DFT results

r2SCAN predicts that CeCuPb [P63/mmc] has a magnitude of ms(Ce) with SOC of 1.06 μ_B.
r2SCAN predicts that TaCoNi2 [Pmmn] has a magnitude of ms(Co) with SOC of 1.39 μ_B and a magnitude of ms(Ni) with SOC of 0.29 μ_B.
r²SCAN+U gives KUSi2O7 [P4/mbm, no. 127] a magnitude of ms(U) with SOC of 0.82 μ_B.
r2SCAN predicts that Ta2CoAl3 [R-3m] has a magnitude of ms(Ta) with SOC of 0.15 μ_B and a magnitude of ms(Co) with SOC of 1.16 μ_B.
r²SCAN+rVV10 gives K2CdPuS4 (potassium cadmium plutonium sulfide) [P2/m, no. 10] a magnitude of ms(Pu) with SOC of 3.81 μ_B and a total spin magnetic moment with spin-orbit coupling of 3.85 μB per formula unit.
r2SCAN predicts that FeZnSb2 (iron zinc antimonide) [P-3m1, no. 164] has a magnitude of ms(Fe) with SOC of 2.56 μ_B.
r²SCAN+rVV10 gives Rb2ScNpSe4 (rubidium scandium neptunium selenide) [P2/m, no. 10] a magnitude of ms(Np) with SOC of 3.54 μ_B.
r²SCAN+U+rVV10 predicts that Tl4VBr7 (thallium vanadium bromide) [C2/m, no. 12] has a magnitude of ms(V) with SOC of 1.87 μ_B.
r2SCAN gives intermetallic Ta2V3Co [R-3m, no. 166] a magnitude of ms(Co) with SOC of 1.09 μ_B and a total spin magnetic moment with spin-orbit coupling of 1.45 μB per formula unit.
r2SCAN gives Yb2MgOsO6 (ytterbium magnesium osmium oxide) [R-3, no. 148] a magnitude of ms(Yb) with SOC of 0.48 μ_B and a magnitude of ms(Os) with SOC of 1.22 μ_B.
r2SCAN gives In2CrTeO8 [Cmmm] a magnitude of ms(Cr) with SOC of 1.70 μ_B.
r²SCAN+U predicts that Co2Fe3W(PO4)6 [R3, no. 146] has a magnitude of ms(Co) with SOC of 2.67 μ_B, a magnitude of ms(Fe) with SOC of 4.01 μ_B, a magnitude of ms(W) with SOC of 0.42 μ_B and a total spin magnetic moment with spin-orbit coupling of 4.05 μB per formula unit.
r2SCAN predicts that GdLuCu2O2Te2 [P4mm, no. 99] has a magnitude of ms(Gd) with SOC of 6.83 μ_B.
r²SCAN+rVV10 predicts that Ra2MnAs2 [Ibam] has a magnitude of ms(Mn) with SOC of 4.07 μ_B.
r2SCAN gives MnNi4Ir [Cmmm] a magnitude of ms(Mn) with SOC of 3.47 μ_B, a magnitude of ms(Ni) with SOC of 0.74 μ_B, a magnitude of ms(Ir) with SOC of 0.35 μ_B and a total spin magnetic moment with spin-orbit coupling of 6.54 μB per formula unit.
r²SCAN+U gives Ba2ZnNpO6 (barium zinc neptunium oxide) [Fm-3m, no. 225] a magnitude of ms(Np) with SOC of 0.98 μ_B.
r2SCAN predicts that K2Na2Eu4Ta2O13 [C2/c] has a magnitude of ms(Eu) with SOC of 5.96 μ_B and a total spin magnetic moment with spin-orbit coupling of 23.91 μB per formula unit.
r2SCAN gives Na5CoO2Te [P4/mmm, no. 123] a magnitude of ms(Co) with SOC of 1.68 μ_B and a magnitude of ms(O) with SOC of 0.15 μ_B.
r²SCAN+rVV10 predicts that CsPb2NpCl8 (cesium lead neptunium chloride) [P-1, no. 2] has a magnitude of ms(Np) with SOC of 3.53 μ_B and a total spin magnetic moment with spin-orbit coupling of 3.88 μB per formula unit.
r²SCAN+U predicts that PbNi(SO4)2 [C2/m] has a magnitude of ms(Ni) with SOC of 1.74 μ_B.
r²SCAN+U predicts that K2TlFeF6 (potassium thallium iron fluoride) [P21/c, no. 14] has a magnitude of ms(Fe) with SOC of 4.09 μ_B.
r2SCAN predicts that intermetallic MnRh3Pt12 [P4/mmm, no. 123] has a magnitude of ms(Mn) with SOC of 4.07 μ_B and a total spin magnetic moment with spin-orbit coupling of 2.15 μB per formula unit.
r²SCAN+U gives Mn3ReO6 (manganese rhenium oxide) [P1, no. 1] a magnitude of ms(Re) with SOC of 0.38 μ_B and a total spin magnetic moment with spin-orbit coupling of 0.96 μB per formula unit.
r²SCAN+U gives K3NiNp2O9 (potassium nickel neptunium oxide) [P-3m1, no. 164] a magnitude of ms(Ni) with SOC of 1.68 μ_B and a magnitude of ms(Np) with SOC of 0.55 μ_B.
r2SCAN predicts that Rb2YPuO4 (rubidium yttrium plutonium oxide) [P2/m, no. 10] has a magnitude of ms(Pu) with SOC of 4.21 μ_B.
r2SCAN predicts that intermetallic Pd6PtAu [C2/m, no. 12] has a magnitude of ms(Pd) with SOC of 0.21 μ_B, a magnitude of ms(Pt) with SOC of 0.32 μ_B and a total spin magnetic moment with spin-orbit coupling of 1.52 μB per formula unit.
r2SCAN gives intermetallic VSn4 [Im-3m, no. 229] a magnitude of ms(V) with SOC of 2.01 μ_B.
r²SCAN+U gives LaPuCl6 (lanthanum plutonium chloride) [P-6, no. 174] a magnitude of ms(Pu) with SOC of 4.64 μ_B and a total spin magnetic moment with spin-orbit coupling of 4.85 μB per formula unit.
r²SCAN+U gives KTl2UCl6 (potassium thallium uranium chloride) [C2/m, no. 12] a magnitude of ms(U) with SOC of 2.60 μ_B and a total spin magnetic moment with spin-orbit coupling of 2.90 μB per formula unit.
r2SCAN gives VPd12Te3 (vanadium palladium telluride) [P4/mmm, no. 123] a magnitude of ms(V) with SOC of 1.69 μ_B.
r2SCAN gives AuTeO4 [P21/c, no. 14] a magnitude of ms(Au) with SOC of 0.33 μ_B.
r2SCAN predicts that BaCmSi4N7 [P63mc, no. 186] has an abs(ms) on Cm (SOC) of 6.19 μ_B.